We ran r²SCAN with HSE06 band edges on a Si-site vacancy in CaAl₂SiO₆ (space group Cc, monoclinic) (growth conditions most conducive to defect formation) (remark: further charges may be stable) and found that its energy of defect formation with the Fermi level at the gap centre is 3.01 eV. When Zr₂Sb₂S₇ (space group Imm2, orthorhombic) is calculated with r²SCAN + spin-orbit coupling, the spin splitting of the valence band is 5 meV, the spin-splitting parameter α of the valence band is 0.24 eV Å, the conduction-band spin splitting Δc is 0.00 meV and the conduction-band spin-splitting coefficient α is 0.08 eV Å.